{"compound": "CaCd2Sb2", "space_group": "C2/m", "method": "GGA-PBEsol", "cell volume V [Å³]": 279.2, "number of atoms in the cell": 10}